DFT results

Within r2SCAN+rVV10, monoclinic AgGe$_2$AsSe$_6$ (C2/c) (300 K) is found to have a median speed (heat carriers along the best direction) of 1.1 km/s and a median lifetime (heat carriers along the best direction) of 2.2 ps.